Calculated properties

According to r2SCAN, PuGa3 (Pm-3m) (remark: doubtful) has a Voigt–Reuss–Hill shear modulus of 22.63 GPa, a Young's modulus E in the Hill approximation of 62.45 GPa, a Poisson's ratio (Hill) of 0.380, a polycrystalline longitudinal sound velocity of 3.439 km s⁻¹, a polycrystalline shear wave velocity of 1.512 km s⁻¹ and an elastic Debye temperature θD of 190.4 K.
According to SevenNet-l3i5 (machine-learned potential), TaNbCo (Fmmm) has a Voigt–Reuss–Hill shear modulus of 41.00 GPa, a Young's modulus E in the Hill approximation of 115.7 GPa, a Poisson's ratio (Hill) of 0.411, a polycrystalline longitudinal sound velocity of 4.806 km s⁻¹, a polycrystalline shear wave velocity of 1.869 km s⁻¹ and an elastic Debye temperature θD of 252.0 K.
According to PET-MAD-S 1.6+D3(BJ) (machine-learned potential), Ba2AuP (R-3m) has a Voigt–Reuss–Hill shear modulus of 18.07 GPa, a Young's modulus E in the Hill approximation of 46.27 GPa, an elastic stiffness c11 of 61.95 GPa, an elastic stiffness c12 of 20.61 GPa, an elastic stiffness c13 of 26.43 GPa and an elastic stiffness c33 of 46.86 GPa.
According to PBEsol, Cs2MgI3Cl (Immm) has a Voigt–Reuss–Hill shear modulus of 5.67 GPa, a Young's modulus E in the Hill approximation of 15.17 GPa, a Poisson's ratio (Hill) of 0.338, a polycrystalline longitudinal sound velocity of 2.356 km s⁻¹ and a polycrystalline shear wave velocity of 1.165 km s⁻¹.
At the MACE-MPA-0 (machine-learned potential) level, ScZrZn6 (P-6m2) shows a Voigt–Reuss–Hill shear modulus of 31.25 GPa, a Young's modulus E in the Hill approximation of 83.08 GPa, an elastic stiffness c11 of 110.7 GPa, an elastic stiffness c12 of 73.96 GPa, an elastic stiffness c13 of 51.71 GPa and an elastic stiffness c33 of 157.0 GPa.
At the PET-OMAD-S (machine-learned potential) level, half-Heusler titanium nickel tin shows a Voigt–Reuss–Hill shear modulus of 68.54 GPa, a Young's modulus E in the Hill approximation of 173.9 GPa, an elastic stiffness c11 of 229.0 GPa, an elastic stiffness c12 of 73.18 GPa, an elastic stiffness c44 of 62.92 GPa and a Poisson's ratio (Hill) of 0.268. Experimentally, it has a shear modulus of 67.5 GPa (half-Heusler, isotropic polycrystal, printed as c44, RUS), a Young's modulus of 171.6 GPa (half-Heusler, polycrystal, hot-pressed, RUS) and a Poisson's ratio of 0.271 (half-Heusler, polycrystal, hot-pressed).
According to SevenNet-0 (machine-learned potential), Hg3Pb2Se5 (R3m) has a Voigt–Reuss–Hill shear modulus of 4.53 GPa, a Young's modulus E in the Hill approximation of 12.98 GPa, an elastic stiffness c11 of 39.02 GPa, an elastic stiffness c12 of 27.37 GPa, an elastic stiffness c13 of 26.45 GPa and an elastic stiffness c33 of 47.89 GPa.
According to PET-OMAD-S (machine-learned potential), Hf2TiN2 (R-3m) has a Voigt–Reuss–Hill shear modulus of 119.4 GPa, a Young's modulus E in the Hill approximation of 297.9 GPa, an elastic stiffness c11 of 363.6 GPa, an elastic stiffness c12 of 97.80 GPa, an elastic stiffness c13 of 121.4 GPa and an elastic stiffness c33 of 362.0 GPa.
At the MACE-MPA-0 (machine-learned potential) level, DyAgCu3Au (R3m) shows a Voigt–Reuss–Hill shear modulus of 37.14 GPa, a Young's modulus E in the Hill approximation of 99.34 GPa, an elastic stiffness c11 of 155.9 GPa, an elastic stiffness c12 of 78.08 GPa, an elastic stiffness c13 of 74.95 GPa and an elastic stiffness c33 of 148.6 GPa.
According to PET-OMat-S (machine-learned potential), Mo2SiP (P4mm) has a Voigt–Reuss–Hill shear modulus of 145.2 GPa, a Young's modulus E in the Hill approximation of 354.9 GPa, an elastic stiffness c11 of 357.7 GPa, an elastic stiffness c12 of 137.2 GPa, an elastic stiffness c13 of 134.1 GPa and an elastic stiffness c33 of 391.4 GPa.
At the PBEsol level, ordered HgS0.8Te0.2 (I-4m2) shows a Voigt–Reuss–Hill shear modulus of 13.06 GPa, a Young's modulus E in the Hill approximation of 36.35 GPa, an elastic stiffness c11 of 82.80 GPa, an elastic stiffness c12 of 36.08 GPa, an elastic stiffness c13 of 49.79 GPa and an elastic stiffness c33 of 64.06 GPa.
At the CHGNet 0.3.0 (machine-learned potential) level, LaRuSbO6 (P312) shows a Voigt–Reuss–Hill shear modulus of 31.40 GPa, a Young's modulus E in the Hill approximation of 86.73 GPa, an elastic stiffness c11 of 201.7 GPa, an elastic stiffness c12 of 132.3 GPa, an elastic stiffness c13 of 97.25 GPa and an elastic stiffness c33 of 117.0 GPa.
According to PET-OMAD-S (machine-learned potential), half-Heusler NbIrGe has a Voigt–Reuss–Hill shear modulus of 54.30 GPa, a Young's modulus E in the Hill approximation of 149.6 GPa, an elastic stiffness c11 of 253.8 GPa, an elastic stiffness c12 of 178.3 GPa, an elastic stiffness c44 of 69.26 GPa and a Poisson's ratio (Hill) of 0.378.
At the PBEsol level, Ti3N4 (titanium(IV) nitride) (R-3m) shows a Voigt–Reuss–Hill shear modulus of 71.18 GPa, a Young's modulus E in the Hill approximation of 193.9 GPa, an elastic stiffness c11 of 401.9 GPa, an elastic stiffness c12 of 209.9 GPa, an elastic stiffness c13 of 151.3 GPa and an elastic stiffness c33 of 315.4 GPa.
According to MACE-MPA-0 (machine-learned potential), Fe3Co2Ni3B4 (Cm) has a Voigt–Reuss–Hill shear modulus of 118.5 GPa, a Young's modulus E in the Hill approximation of 304.7 GPa, a maximum phonon frequency at Γ (simulation cell) of 514.8 cm^-1, an alloy formation enthalpy from the Amm2 parent compounds Co5Ni3B4 and Fe5Ni3B4 of -5.164 meV/atom, a Poisson's ratio (Hill) of 0.285 and a polycrystalline longitudinal sound velocity of 7.067 km s⁻¹.
According to SevenNet-0 (machine-learned potential), Ta2CSb (P63/mmc) has a Voigt–Reuss–Hill shear modulus of 41.35 GPa, a Young's modulus E in the Hill approximation of 114.2 GPa, an elastic stiffness c11 of 245.1 GPa, an elastic stiffness c12 of 148.6 GPa, an elastic stiffness c13 of 120.7 GPa and an elastic stiffness c33 of 191.5 GPa.